Calculated properties

With r2SCAN, we obtain for Ca3Zn4Sn4 in Immm, no. 71 an absorption of a small sphere in water (400 to 700 nm) of 10 μm²/μm³ and an absorption of a small sphere in water (700 to 1350 nm) of 3.4 μm²/μm³.

With r2SCAN+rVV10, we obtain for C8H4N2 in Pmn2_1, no. 31 a calculated band gap of 3.56 eV.

With r2SCAN, we obtain for Ba2AlRuO6 in R-3m a rms displacement at 298 K (O, c) of 0.078 Å and a rms displacement at 298 K (O, perpendicular to c) of 0.079 Å.

With r2SCAN, we obtain for Li3Pa3ZrSe8 in R-3m, no. 166 a net magnetic moment of 0.00 μB/atom.

Calculations on CuZn2TeO6 in P2_1/c, no. 14 with r2SCAN+U yield a sizes of spin moments (with spin-orbit coupling, Cu) of 0.70 μB.

With r2SCAN with HSE06 band edges, we obtain for a fluorine dopant on an oxygen site (FO) in SrGa2O4 in P2_1/c, no. 14 (Wyckoff site 4e at 0.23, 0.75, 0.29, growth conditions giving the lowest defect formation energy) a formation energy with Fermi level at valence band top (charge +1) of -2.33 eV and a formation energy with Fermi level at valence band top (charge -1) of 6.57 eV.

With r2SCAN+U, we obtain for Cr2Ge2O7 in C2/m a calculated band gap of 2.77 eV.

Calculations on C15H14BrNO4 in P1 with r2SCAN+rVV10 yield a gap slope with pressure of -97.5 meV/GPa, a calculated gap slope with log volume of 1.22 eV and a hydrostatic bulk modulus of 12.6 GPa.

Calculations on TiNiSb in P4/nmm, no. 129 with PBEsol yield an elastic constant C33 of 238.2 GPa, an elastic constant C44 of 34.90 GPa, a Poisson's ratio (Hill average) of 0.352, a longitudinal speed of sound in a polycrystal of 5.027 km/s, a transverse speed of sound in a polycrystal of 2.399 km/s and an elastic Debye temperature of 317.4 K.

With r2SCAN, we obtain for Y4Nb2Al3C3 in C2/c, no. 15 a volume of 18.7 Å³/atom.

With r2SCAN, we obtain for ZnSc2(SeO3)4 in Pc, no. 7 a shear modulus of 22.2 GPa, a Young's modulus of 56.3 GPa, a Poisson ratio of 0.27, a density of 3.81 g/cm³, a hydrostatic bulk modulus of 39.8 GPa and a universal anisotropy index of 0.37.

Calculations on IrPtAl2 in Cmmm with r2SCAN yield a bulk modulus of 229 GPa.

With HSE06, we obtain for CuGa2AsTe2 in I-4m2, no. 119 a calculated least direct gap of 0.94 eV, a calculated band gap with spin-orbit coupling of 0.75 eV and a calculated least direct gap with spin-orbit coupling of 0.75 eV.

With WC, we obtain for SrLaScO4 in I4mm, no. 107 a volume of 14.4 Å³/atom.

Calculations on Co2Pd2Si in Cmmm, no. 65 with r2SCAN yield a net magnetic moment of 0.67 μB/atom.

With r2SCAN, we obtain for CaLaPdAu in Amm2, no. 38 a states at the Fermi level of 0.64 per eV per atom.